Simulation summary

[DFT (r2SCAN)] CuIn5S8 (space group F-43m): average net Bader charge per Cu atom = 0.59 e, average net Bader charge per In atom = 1.43 e, average net Bader charge per S atom = -0.97 e
[DFT (r2SCAN)] Ga3Zn5 (space group I-4m2): average net Bader charge per Zn atom = 0.05 e, average net Bader charge per Ga atom = -0.09 e
[DFT (r2SCAN)] ZrTi2Al (space group Cmcm): average net Bader charge per Zr atom = 0.49 e, average net Bader charge per Ti atom = 0.40 e, average net Bader charge per Al atom = -1.29 e
[r2SCAN+rVV10] Sc2BrCl2 (space group C2/m): average net Bader charge per Sc atom = 1.12 e, average net Bader charge per Br atom = -0.71 e, average net Bader charge per Cl atom = -0.76 e
[r2SCAN+U+rVV10] ScMnCl5 (space group C2/c): average net Bader charge per Mn atom = 1.44 e, average net Bader charge per Sc atom = 2.03 e, average net Bader charge per Cl atom = -0.69 e
[r2SCAN+U] LaNiPuO6 (space group P-31c): average net Bader charge per La atom = 2.29 e, average net Bader charge per Ni atom = 1.35 e, average net Bader charge per Pu atom = 2.75 e, average net Bader charge per O atom = -1.06 e
[DFT (r2SCAN)] alpha-Sn2Pd: average net Bader charge per Pd atom = -0.71 e, average net Bader charge per Sn atom = 0.35 e
[DFT (r2SCAN)] FeMn2As2 (space group Ibam): average net Bader charge per Mn atom = 0.94 e, average net Bader charge per Fe atom = 0.28 e, average net Bader charge per As atom = -1.08 e
[DFT (r2SCAN)] Ta2BAs (space group P63/mmc): average net Bader charge per Ta atom = 1.48 e, average net Bader charge per B atom = -1.77 e, average net Bader charge per As atom = -1.19 e
[DFT (r2SCAN)] Au6AgLa2 (space group P-3m1): average net Bader charge per La atom = 1.74 e, average net Bader charge per Ag atom = 0.06 e, average net Bader charge per Au atom = -0.59 e
[r2SCAN+U] MnZnTb2O6 (space group P21/c): average net Bader charge per Tb atom = 2.20 e, average net Bader charge per Zn atom = 1.37 e, average net Bader charge per Mn atom = 1.98 e, average net Bader charge per O atom = -1.29 e
[DFT (r2SCAN)] CdAgO2 (space group C2/m): average net Bader charge per Ag atom = 0.89 e, average net Bader charge per Cd atom = 1.28 e, average net Bader charge per O atom = -1.08 e
[r2SCAN+rVV10] MgTlLiBr4 (space group P21/m): average net Bader charge per Li atom = 0.90 e, average net Bader charge per Tl atom = 0.73 e, average net Bader charge per Mg atom = 1.69 e, average net Bader charge per Br atom = -0.83 e
[DFT (r2SCAN)] Ba2Li4GeSi (space group Pmm2): average net Bader charge per Li atom = 0.84 e, average net Bader charge per Ba atom = 1.12 e, average net Bader charge per Ge atom = -2.78 e, average net Bader charge per Si atom = -2.82 e
[DFT (r2SCAN)] La2Pd3In5 (space group Cmc21): average net Bader charge per La atom = 1.45 e, average net Bader charge per Pd atom = -1.06 e, average net Bader charge per In atom = 0.06 e
[DFT (r2SCAN)] SrAg10Zn2 (space group Fmmm): average net Bader charge per Sr atom = 1.43 e, average net Bader charge per Ag atom = -0.18 e, average net Bader charge per Zn atom = 0.18 e
[DFT (r2SCAN)] SnMo3N (space group Pm-3m): average net Bader charge per Mo atom = 0.62 e, average net Bader charge per Sn atom = -0.26 e, average net Bader charge per N atom = -1.59 e
[DFT (r2SCAN)] Ir2CaSiAs (space group P4/nmm): average net Bader charge per Ca atom = 1.43 e, average net Bader charge per Ir atom = -1.27 e, average net Bader charge per Si atom = 1.10 e, average net Bader charge per As atom = 0.00 e
[DFT (r2SCAN)] Pr4Ni7In8 (space group Cmmm): average net Bader charge per Pr atom = 1.44 e, average net Bader charge per Ni atom = -0.62 e, average net Bader charge per In atom = -0.18 e
[r2SCAN+U] MnIn2TeO8 (space group Cmmm): average net Bader charge per Mn atom = 2.05 e, average net Bader charge per In atom = 2.04 e, average net Bader charge per Te atom = 3.43 e, average net Bader charge per O atom = -1.20 e
[DFT (r2SCAN)] TiInMgS4 (space group Imma): average net Bader charge per Mg atom = 1.68 e, average net Bader charge per In atom = 1.46 e, average net Bader charge per Ti atom = 1.76 e, average net Bader charge per S atom = -1.23 e
[r2SCAN+rVV10] C20H22Br2I2N8O4S2 (space group P-1): average net Bader charge per Br atom = -0.67 e
[DFT (r2SCAN)] Cs2Li2SiO4 (space group P-1): average net Bader charge per Cs atom = 0.83 e, average net Bader charge per Li atom = 0.89 e, average net Bader charge per Si atom = 3.28 e, average net Bader charge per O atom = -1.68 e
[r2SCAN+rVV10] TlCsGeI4 (space group I4mm): average net Bader charge per Cs atom = 0.83 e, average net Bader charge per Tl atom = 0.68 e, average net Bader charge per Ge atom = 0.73 e, average net Bader charge per I atom = -0.56 e